{"compound": "Zr3TeSe5", "space_group": "Cm", "method": "rev-vdW-DF2", "unit cell volume [Å³]": 470.0, "number of atoms in the cell": 18, "volume per atom [Å³]": 26.11}